K₄NaBi₁₁Fe₁₂O₃₈ (No. 119)
functional: r2SCAN+rVV10
μ₀M (noncollinearity allowed): 0.00 T
EFM − E_min (minimum over collinear and non-collinear orders): 229 meV per magnetic atom